First-principles data

Crystal & Symmetry & Method & Result & expt. \\
\hline
tetragonal Ti$_3$TaCo$_2$ & P4/mmm & r²SCAN & electric field gradient V$_{zz}$ at Ta 2.74 ×10²¹ V/m²; (V$_{xx}$ − V$_{yy}$)/V$_{zz}$ at the Ta site 0.00; modulus of the tantalum nuclear quadrupole coupling e²Qq/h 210 MHz; highest nuclear quadrupole resonance frequency of tantalum 45.0 MHz; electric field gradient V$_{zz}$ at Co -0.54 ×10²¹ V/m²; (V$_{xx}$ − V$_{yy}$)/V$_{zz}$ at the Co site 0.00 & - \\
tetragonal YPaO$_4$ & I4$_1$/amd & r²SCAN & atomic volume 13 Å³/atom & - \\
monoclinic CsHgF$_4$ & C2/c & HSE & computed band gap E$_g$ 2.3 eV & - \\
orthorhombic Zr$_2$RhIr & Cmcm & r²SCAN & reflectance at 450 nm 47 %; reflectance at 550 nm 51 %; reflectance at 633 nm 53 %; reflectance at 650 nm 54 % & - \\
tetragonal PuScSn$_6$ & P4/mmm & r²SCAN & electric field gradient V$_{zz}$ at Sc -0.47 ×10²¹ V/m²; (V$_{xx}$ − V$_{yy}$)/V$_{zz}$ at the Sc site 0.03; modulus of the scandium nuclear quadrupole coupling e²Qq/h 2.50 MHz; highest nuclear quadrupole resonance frequency of scandium 0.536 MHz & - \\
monoclinic Th$_2$CCl$_3$ & C2/m & r²SCAN+rVV10 & C46 3.8 GPa & - \\
orthorhombic PdPt$_3$Ge$_2$ & Pmc2$_1$ & r²SCAN & density of states at the Fermi level 0.17 per eV per atom & - \\
CaIrO3 & R-3c & r²SCAN & mean Ir spin magnetic moment including the spin polarization it induces 0.99 Bohr magnetons & - \\
Zr3Ir2AuAl3 & P-62m & r²SCAN & shear elastic modulus 64.7 GPa; Young's modulus (Y) 172 GPa; Poisson's ratio σ 0.33; crystallographic density D$_x$ 9.74 g cm⁻³; bulk modulus B 165 GPa; elastic anisotropy (universal index) 1.9 & - \\
rock-salt PbTe & - & r²SCAN+rVV10 & hull distance 0.0 meV atom⁻¹; cohesive energy per atom 3.29 eV per atom; crystallographic density D$_x$ 8.13 g cm⁻³; formation energy with SOC -0.394 eV per atom & cohesive energy = 465 kJ/mol (heats of formation), density = 8.27 g/cm³ (halite type, X-ray density), formation enthalpy = -68.6 kJ/mol, or -0.355 eV/atom (altaite, 298.15 K) \\
trigonal Na$_2$Ni(SeO$_3$)$_2$ & P$\bar{3}$ & r²SCAN+U & electric field gradient V$_{zz}$ at Na -0.076 ×10²¹ V/m²; (V$_{xx}$ − V$_{yy}$)/V$_{zz}$ at the Na site 0.00; modulus of the sodium nuclear quadrupole coupling e²Qq/h 0.191 MHz; highest nuclear quadrupole resonance frequency of sodium 0.096 MHz; electric field gradient V$_{zz}$ at Ni 0.39 ×10²¹ V/m²; (V$_{xx}$ − V$_{yy}$)/V$_{zz}$ at the Ni site 0.07 & - \\
hexagonal Ce$_3$NbO$_6$Cl$_3$ & P6$_3$/m & r²SCAN+U & magnetization 0.12 T; spin polarization at E$_F$ 100 % & - \\
rhombohedral indium monoselenide (0001) grown on CaMg$_2$As$_2$(0001) & - & r²SCAN+rVV10 with HSE06 band edges & E$_v$(film) - E$_v$(substrate) -1.43 eV; E$_c$(film) - E$_c$(substrate) -2.15 eV & - \\
Mo12AlGe3 & Pmmm & r²SCAN & mean Bader charge on molybdenum atoms 0.06 e; mean Bader charge on aluminum atoms 1.25 e; mean Bader charge on germanium atoms -0.64 e & - \\
triclinic Ba$_4$VN$_4$ & P$\bar{1}$ & r²SCAN & DOS effective mass m$_d$* of the conduction band 1.3 m₀; effective DOS N$_c$ (T = 300 K) 3.7e+19 per cm³; E$_{CB2}$ − E$_{CB1}$ 0.12 eV; hole eff. mass 1.0 m₀; hole DOS mass m$_{dh}$ 2.1 m₀; effective density of states for holes at T = 300 K 7.7e+19 per cm³ & - \\
Ba3RhZn2 & Pnma & r²SCAN & ΔH$_f$ -0.3 eV per atom & - \\